DFT results

r2SCAN run on intermetallic RhPt6Zn [P4/mmm] finished: colour CIELAB (L*) = 87, colour CIELAB (a*) = 0.00, colour CIELAB (b*) = 4, colour CIELAB (C*) = 4
the RPA on formation and cohesion (on r2SCAN's orbitals) run on hexagonal antiperovskite Ba3SbN [P63/mmc] finished: cohesive energy by the RPA = 3.60 eV per atom, formation energy by the RPA = -1.02 eV per atom
SevenNet-0 (machine-learned potential) run on La3FeRu2Co6 [C2/m] finished: shear modulus (Hill average) = 26.00 GPa, Young's modulus (Hill average) = 71.57 GPa, highest zone-centre vibration of the computed cell = 256.9 cm⁻¹, energy of mixing from LaRuCo2 and LaFeCo2 in the R-3m structure = -15.75 meV/atom, Poisson's ratio (Hill average) = 0.376, longitudinal speed of sound in a polycrystal = 4.083 km/s
r2SCAN+rVV10 shifted to the HSE06 gap run on Ba(OH)2·H2O [Pmc21] finished: refractive index at long wavelengths = 1.63, electronic permittivity = 2.66, refractive index at 589 nm = 1.64, birefringence at long wavelengths = 0.035, birefringence at 589 nm = 0.037, Abbe number = 64
HSE06 run on Rb3CeHo3Se8 [R-3m] (remark: 4f levels left out) finished: calculated least direct gap = 2.01 eV
r2SCAN run on magnesium titanium tantalum nitride (Mg3TiTa3N8) [R-3m] finished: states at the Fermi level per eV per atom of its element (Ti 3d) = 0.23, states at the Fermi level per eV per atom of its element (Ta 5d) = 0.49, states at the Fermi level per eV per atom of its element (N 2p) = 0.083
r2SCAN+D3(BJ) run on Se (selenium) [P42/mnm] finished: density = 4.748 g/cm³, mean distance to the nearest neighbour = 2.172 Å, lattice constant a = 5.855 Å, mean distance from the Se site to its first shell of neighbours = 2.172 Å; vs observed: Se (phase not stated): density = 4.79 g/cm³ (at STP)
r2SCAN+U+rVV10 run on K4MnCl6 (potassium hexachloromanganate(II)) [Im-3m] finished: Curie Weiss temperature = -3.2 K; vs observed: K4MnCl6 (K4CdCl6 type, R-3c): Curie-Weiss temperature = -6 K (powder, fit between 13 and 80 K, magnetic susceptibility)
r2SCAN run on intermetallic Sc2Pt9Zn [P4/mmm] finished: bulk modulus = 223 GPa
r2SCAN+U run on Li2Mn3Si2O8 [P1] finished: bulk modulus = 75 GPa
evGW0 from r2SCAN run on Ga8Te7Se5 [P1] finished: least direct gap by evGW0 = 2.46 eV
r2SCAN+U shifted to the HSE06 gap run on thallium strontium manganese oxide (TlSr2MnO5) [P4/mmm] finished: calculated onset above band gap = 0.88 eV, onset of direct absorption at 10 per μm = 3.02 eV, direct absorption at 589 nm = 0.00 per μm, efficiency of an ideal solar cell 0.5 μm thick by direct absorption = 3.2 %
r2SCAN run on calcium platinum oxide (Ca2PtO4) [Pbam] finished: energy above hull = 0.0 meV/atom, cohesive energy = 5.24 eV/atom, density = 6.42 g/cm³, formation energy with spin-orbit coupling = -2.227 eV/atom
r2SCAN run on intermetallic Sc4ZrIn5 [P4/mmm] finished: net moment = 0.00 μB/atom
r2SCAN+rVV10 run on Pm-3m HfRu(110)/Pca21 Bi2MoO6(100) junction finished: shortest distance across = 2.01 Å, interface dipole = -0.32 eV
r2SCAN run on intermetallic Ti2VAl2 [Amm2] finished: electrons per atom (filled shells, Ti 3d) = 3.0, band centre from the Fermi level (filled shells, Ti 3d) = -1.51 eV, electrons per atom (filled shells, V 3d) = 4.0, band centre from the Fermi level (filled shells, V 3d) = -1.70 eV, electrons per atom (filled shells, Al 3p) = 2.5, band centre from the Fermi level (filled shells, Al 3p) = -3.16 eV